Computed values

Calculations on Pm-3m FeCo(110) on C2/m NbAs2(001) with r²SCAN+rVV10 yield a shortest distance across the interface of 2.40 angstrom and a ΔΦ (FeCo relative to NbAs2) of 0.91 eV. Calculations on I-4 Cu2ZnSnS4(100) on F-43m ZnS(100) with r²SCAN+rVV10 yield a shortest distance across the interface of 2.26 angstrom. Calculations on I4/mcm CuAl2(110) on Cmc21 Cs2S3(110) with r²SCAN+rVV10 yield a shortest distance across the interface of 2.26 angstrom and an interface dipole barrier of 1.15 eV. Calculations on P63/mmc Cd(10-10) on I-42d CdSnP2(100) with r²SCAN+rVV10 yield a shortest distance across the interface of 2.53 angstrom and an interface dipole barrier of -0.56 eV.